crystal, space group, method, cell volume [Å³], number of atoms in the cell
orthorhombic NiCu2, Immm, PBEsol, 66.15, 6
orthorhombic PdAuAgIn, Pmmm, PBEsol, 67.80, 4
beta-lithium nitride, -, SevenNet-l3i5 (machine-learned potential), 69.97, 8
Ca2MnAs2, Ibam, PBE, 477.4, 20